First-principles data

compound, space group, method, result
Cd(OH)Cl·H2O, "Cm, #8", r²SCAN+rVV10, conventional cell volume 166.9 Å³; number of atoms in the cell 14; volume per atom 11.92 Å³
AuCd2YS4, "P-3m1, #164", r²SCAN+rVV10, conventional cell volume 205.7 Å³; number of formula units Z 1
SrSnSSe, Pmm2, r2SCAN, conventional cell volume 114.2 Å³; number of atoms in the cell 4
Fe2Lu, "Fd-3m, #227", SevenNet-0 (machine-learned potential), conventional cell volume 367.1 Å³; number of formula units Z 8